| Crystal | Space group | Theory | Result |
|---|---|---|---|
| tetragonal Nb3B2 | #127 | r2SCAN | volume of the unit cell (Z = 2) 126.9 Å³ |
| Ba2AlTaO6 | P4/mmm | SevenNet-0 (machine-learned potential) | volume of the unit cell (Z = 1) 132.3 Å³; volume per atom 13.23 Å³ |
| monoclinic Li2Al2TiSi3O12 | #4 | r2SCAN | volume of the unit cell (40 atoms) 429.6 Å³ |
| monoclinic BaN3Cl | #11 | r2SCAN | volume of the unit cell (10 atoms) 194.4 Å³; volume per atom 19.44 Å³ |
| monoclinic Sr2CdIrO6 | #14 | r2SCAN | volume of the unit cell (20 atoms) 271.4 Å³ |
| tetragonal CaMg2Cu4 | #140 | SevenNet-0 (machine-learned potential) | volume of the unit cell 493.9 Å³; number of atoms in the cell 28 |
| rhombohedral Sc2SeS | #166 | HSE06 | volume of the unit cell (hexagonal axes) 225.8 Å³; number of formula units Z 3 |
| Be3Cd2STe4 | Cm | r2SCAN | volume of the unit cell (20 atoms) 503.0 Å³ |
| Ta3Mo5Si8 | Pmm2 | PBE | volume of the unit cell 245.6 Å³; number of formula units Z 1 |
| monoclinic PtAu2 | #12 | EAM (force field) | volume of the unit cell 195.0 Å³; number of formula units Z 4; volume per atom 16.25 Å³ |
| Sc4Zr2Al2SiC | I4/mmm | GAM | volume of the unit cell (20 atoms) 404.1 Å³; volume per atom 20.21 Å³ |
| monoclinic MnFe2Ni3 | #10 | MEAM (force field) | volume of the unit cell 69.40 Å³; number of atoms in the cell 6; volume per atom 11.57 Å³ |
| orthorhombic Cu4O | #74 | r2SCAN | volume of the unit cell 1758 Å³; number of formula units Z 32 |
| monoclinic La2Pt2Cd | #12 | PET-MAD-S 1.6 (machine-learned potential) | volume of the unit cell 241.0 Å³; number of formula units Z 2 |
| cubic SmCu4Hg | #216 | r2SCAN | volume of the unit cell (24 atoms) 374.4 Å³ |
| trigonal WMo2N3 | #164 | r2SCAN | volume of the unit cell 120.6 Å³; number of formula units Z 2 |